First-principles data

According to r2SCAN meta-GGA, Ga3WN5 in Pca21 has a magnetic moment of 0.0 μB/atom.
At the r2SCAN+rVV10 level, In₂ClF in P2₁/m shows a volume of 24 Å³/atom.